Computed values

| Compound | Space group | Theory | Remark | Net magnetic moment [μB/formula unit] |
|---|---|---|---|---|
| Ba4Mn2TiSiO12 | R-3m, No. 166 | DFT (r2SCAN) | - | 0.00 |
| Ta2CrGe3C6 | P3m1 | PBEsol+SOC | another spin order may be lower | 1.88 |
| Ag2CuO2 | Immm, No. 71 | r2SCAN+U | - | 0.00 |
| WVS2Te2 | P3m1, No. 156 | DFT-LDA | another spin order may be lower | 0.61 |
| FeSe | Fm-3m, No. 225 | hybrid DFT (HSE06) | not the ground state | 4.00 |
| Li2Mo2O7 | C2 | DFT (r2SCAN) | - | 0.00 |
| cubic perovskite SrMnO3 | - | hybrid DFT (HSE06) | not the ground state | 3.0 |
| Ba2SrRhSe6 | Fm-3m, No. 225 | DFT (PBEsol) | another spin order may be lower | 1.13 |